Calculated properties

formula; symmetry; system; functional; result
Ba4Mn3ScO12; R-3m; at 300 K; r²SCAN+U; "lattice thermal conductivity κL in the a direction 3.9 W/m·K; κL,b 3.9 W/m·K; lattice thermal conductivity along [001] 4.6 W/m·K"
Ag2GeS3; No. 14; -; r²SCAN shifted to the HSE06 gap; "computed excess of the optical onset over the energy gap 0.26 eV; threshold energy for direct absorption of 10 per micrometer 3.28 eV; optical absorption coefficient for vertical transitions at a wavelength of 589 nm 0.00 per μm; theoretical maximum power conversion efficiency of a 0.5 μm thick solar cell from direct absorption 14.1 %"